Computed values

| formula | symmetry | method | result |
|---|---|---|---|
| Rb2PbSi2O7 | C2/c | r²SCAN | effective hole mass parallel to a 1.5 mₑ; hole mass along the b-axis 2.1 mₑ; hole effective mass perpendicular to the ab plane 19 mₑ |
| NaBiWTeO8 | I-4 | r²SCAN | hole eff. mass (ab plane) 4.5 mₑ; m_h* (∥ c) 8.1 mₑ |
| YAsSe4 | P-1 | r2SCAN+rVV10 | hole mass m_h at 6° off the b-axis 0.60 mₑ; hole effective mass at 10° from the c axis 3.8 mₑ; hole effective mass at 10° from the a* axis 8.1 mₑ |
| Rb3KZn2Sn2 | Pm | r²SCAN | m_h* at 15° from [10−1] 0.83 mₑ; hole mass along the b-axis 1.1 mₑ; m_h* at 17° from [101] 3.7 mₑ |
| Ca3FeRhO6 | R-3c | r2SCAN+U | hole eff. mass (ab plane) 6.8 mₑ; m_h* (∥ c) 1.9 mₑ |